Computed values

According to r²SCAN+rVV10, Ti$_3$VS$_8$ (space group R-3m, #166) has a unit cell volume (hexagonal axes) of 699.5 Å³ and a number of formula units Z of 3.